PET-MAD, on structures that it relaxed and DFT didn't run on Co10Ni3Si30 [R-3m], (0001) facet (remark: on (0001), next to Si) finished: barrier to splitting gaseous H2 by a learned potential, which relaxed the structures = 0.69 eV, transition-state energy for splitting H2 by a learned potential, which relaxed the structures = 0.69 eV, energy of H2's fragments side by side by a learned potential, which relaxed the structures = -0.57 eV
r²SCAN+rVV10 run on EuCd2Sb2 [P-3m1] finished: states at the Fermi level = 0.068 per eV per atom
r²SCAN+U run on MgNiF4 [I4_1md] finished: energy above hull = 1 meV/atom, density = 4.00 g/cm³
r2SCAN run on V2Ni5Ir2 [P-1] finished: interband ε2 (0.5 eV) = 137, interband ε2 (0.75 eV) = 85, interband ε2 (1 eV) = 63, interband ε2 (1.25 eV) = 49, interband ε2 (1.5 eV) = 44, interband ε2 (2 eV) = 42
r2SCAN run on MgMo3S4 [P1] finished: shear modulus = 46 GPa, Young's modulus = 116 GPa
PBEsol run on Ca4Mg [I4/m] finished: lowest optical phonon at the zone centre (negative if imaginary) = 86.38 cm⁻¹
r²SCAN+rVV10 with HSE06 band edges run on ordered Cd0.5Zn0.5Se [R3m], cobalt dopant on a zinc site finished: unpaired electrons (charge 0) = 3
r²SCAN+rVV10 run on K3HoAc2Se6 [C2/m] finished: electron density of states mass = 1.1 m_e, effective density of conduction states at 300 K = 2.9e+19 per cm³, distance to the next conduction band = 0.30 eV, hole mass = 1.2 m_e, hole density of states mass = 2.0 m_e, effective density of valence states at 300 K = 6.9e+19 per cm³
r2SCAN run on Ce3ZnAlS7 [P6_3], temperature: 300 K finished: frequency below which heat is carried in 100 nm grains (50%) = 44 cm-1, frequency below which heat is carried in 100 nm grains (90%) = 116 cm-1
r²SCAN+rVV10 run on TlNpSnSe3 [P21/m] finished: sizes of spin moments (with spin-orbit coupling, Np) = 3.56 μB, net spin moment (with spin-orbit coupling) = 3.87 μB per formula unit
r²SCAN+rVV10 run on TaSeS [R3m] finished: site moments (Ta) = 0.32 μB, site moments (S) = 0.03 μB
r2SCAN run on fingerite (Cu11V6O26) finished: mean on site force constant (Cu) = 190 N/m, mean on site force constant (V) = 705 N/m, mean on site force constant (O) = 230 N/m
r2SCAN run on Ti4GaC2P [P-6m2] finished: mean interband ε2 from 800 to 2500 nm = 21
HSE06 run on AcRhH6 [R-3m] finished: theoretical band gap = 3.19 eV
LDA run on TaIrRhZn [I-4m2] finished: lowest optical phonon at the zone centre (negative if imaginary) = 137.3 cm⁻¹
r²SCAN+rVV10 run on Ti4SnC3 [P6_3/mmc], (10-12) facet finished: work function = 3.61 eV
r2SCAN run on K2SiH5F [I4mm] finished: hole mass (in the ab plane) = 1.1 m_e, hole mass (along c) = 2.6 m_e
r2SCAN run on NbRh5In4 [P4/mmm] finished: mean Bader basin volume (Nb) = 13.6 Å³, mean Bader basin volume (Rh) = 18.0 Å³, mean Bader basin volume (In) = 14.9 Å³
r2SCAN run on Zr2Ni2AlSb [I-42d] finished: bulk modulus = 133 GPa
r²SCAN+rVV10 run on amorphous Si54Al24Y22 oxynitride with 5% N (remark: a learned potential made the glass; this method failed its lab check; its conductivities tend to be low) finished: Allen-Feldman thermal conductivity (100 K) = 0.406 W/(m K), Allen-Feldman thermal conductivity (150 K) = 0.570 W/(m K), Allen-Feldman thermal conductivity (200 K) = 0.685 W/(m K), Allen-Feldman thermal conductivity (250 K) = 0.768 W/(m K), Allen-Feldman thermal conductivity (400 K) = 0.912 W/(m K), Allen-Feldman thermal conductivity (500 K) = 0.962 W/(m K)
BLYP run on Cd6SnS3Se4 [Cm], under biaxial strain of +2% in the (001) plane, other dimensions fixed finished: density of states within about 0.4 eV of the Fermi level = 0.079 states/eV per atom
r2SCAN run on Ru5Ir3 [Pmm2] finished: elastic constant (C11) = 637 GPa, elastic constant (C12) = 205 GPa, elastic constant (C13) = 206 GPa, elastic constant (C22) = 702 GPa, elastic constant (C23) = 207 GPa, elastic constant (C33) = 630 GPa
HSE06 run on InWO4 [Cmmm] finished: sizes of the largest moments within atomic spheres (W) = 0.44 μB
rVV10 run on GaIBr [C2/m] finished: theoretical band gap = 1.46 eV
r²SCAN+rVV10 run on K2ReBr2Cl4 [C2/m] finished: nearest neighbours (Re–Cl) = 2.36 Å, nearest neighbours (Re–Br) = 2.52 Å, nearest neighbours (K–Cl) = 3.29 Å
r2SCAN run on AgCu4(AsO4)3 [C2/c] (remark: without LO-TO splitting) finished: highest zone-center phonon frequency = 856 cm⁻¹
r2SCAN run on cubic TiC, isolated W impurity (remark: it replaces Ti) finished: heat of solution at saturation = -0.31 eV, change of volume = -0.3 Å³ per solute atom
r²SCAN+rVV10 run on C12H12BN8O4PbRe [P-1] finished: energy above hull = 177 meV/atom, cohesive energy = 5.14 eV/atom, density = 2.88 g/cm³, formation energy with spin-orbit coupling = -0.321 eV/atom
r2SCAN run on amorphous Zr0.3333O0.6667, aluminum interstitial defect, mean of the individual site values (remark: the same calculation in HSE06 failed its lab check; a learned potential made the glass) finished: transition level above valence band (+3/+2) = 3.47 eV, transition level above valence band (+2/+1) = 3.25 eV, transition level above valence band (+3/+1) = 3.36 eV
r²SCAN+U run on V2O3F3 [P1] finished: net magnetic moment = 0.12 μB per atom
r2SCAN run on MnBe4Al [P-6m2] finished: largest atomic moment = 2.51 μB, magnetisation = 0.00 T, size of the spin polarisation at Fermi level = 0.00 %, lead of parallel spins over the best other order = -43 meV per magnetic atom
r2SCAN run on LaCuOTe [P4/nmm] finished: energy above hull = 9 meV/atom, cohesive energy = 5.32 eV/atom, density = 7.02 g/cm³, formation energy with spin-orbit coupling = -2.078 eV/atom